DFT results

ZnAlON (space group No. 26) by DFT-r2SCAN → powder SHG coefficient 3.74 pm/V, largest nonlinear optical coefficient d with fundamental and second harmonic polarised in the same direction 6.75 pm/V, Miller's delta 0.114 pm/V